Simulation summary

α-AlF$_{3}$, W at an interstitial site; DD-RSH-CAM (remark: further charges may be stable); zero phonon line (electron capture at charge +3) 8.22 eV; relaxation energy (electron capture at charge +3) 2.94 eV; mean phonon energy (electron capture at charge +3) 50 meV; lower bound on the Huang Rhys factor (electron capture at charge +3) 59.1; classical barrier to nonradiative capture (electron capture at charge +3) 2.38 eV; emission peak if radiative (electron capture at charge +3) 5.29 eV
beta-BaZrF$_{6}$, Ba self-interstitial; r²SCAN with HSE06 band edges (remark: further charges may be stable); zero phonon line (hole capture at charge +1) 7.29 eV; relaxation energy (hole capture at charge +1) 1.44 eV; mean phonon energy (hole capture at charge +1) 41 meV; classical barrier to nonradiative capture (hole capture at charge +1) 5.92 eV; emission peak if radiative (hole capture at charge +1) 5.85 eV; emission width at 300 K (hole capture at charge +1) 0.70 eV